Simulation summary

SrPbFeTaO6 in F-43m was studied in PET-OMat-S (machine-learned potential) (remark: not the ground state), where its bulk modulus B0 equals 176 GPa.
Sr6ZrO8 in Fm-3m was studied in r²SCAN+rVV10, where its bulk modulus B0 equals 96 GPa.
Within DFT (PBEsol), NbIrCuPt in Pmmm is found to have a bulk modulus B0 of 262 GPa.
LiCu₂SbS₄ in I4̄2m was studied in r²SCAN+rVV10, where its bulk modulus B0 equals 60 GPa.
Within r²SCAN+U+rVV10, MnC6O6N2H6S2F6 in P-1 is found to have a bulk modulus B0 of 13 GPa.
Ag₂Au₂TeSe in Cmm2 was studied in MACE-MPA-0+D3(BJ) (machine-learned potential), where its bulk modulus B0 equals 35 GPa.
Within DFT (r2SCAN), VGaAl2 in I-4m2 is found to have a bulk modulus B0 of 133 GPa.
CoAu₆Al in P4/mmm was studied in PET-OMat-S (machine-learned potential) (remark: not the ground state), where its bulk modulus B0 equals 131 GPa.
Within DFT (r2SCAN), Mg₆Pd₅Cu in Immm is found to have a bulk modulus B0 of 98 GPa.
Sc₂Pt₂Al in Immm was studied in DFT (r2SCAN), where its bulk modulus B0 equals 140 GPa.
BaTiF₆ in R3̄m was studied in r²SCAN+U+rVV10, where its bulk modulus B0 equals 64 GPa.
Within DFT (r2SCAN), Y₅Pt₂ in C2/c is found to have a bulk modulus B0 of 64 GPa.
Mn₂Ge in P6̄2m was studied in DFT (r2SCAN), where its bulk modulus B0 equals 123 GPa.
Within r²SCAN+rVV10, Sr₆Bi₃O₂ in I4/mmm is found to have a bulk modulus B0 of 42 GPa.
SrPdGeSi₂ in I4mm was studied in DFT (r2SCAN), where its bulk modulus B0 equals 87 GPa.
Within DFT (r2SCAN), infinite-layer YNiO₂ in P4/mmm (remark: doubtful) is found to have a bulk modulus B0 of 174 GPa.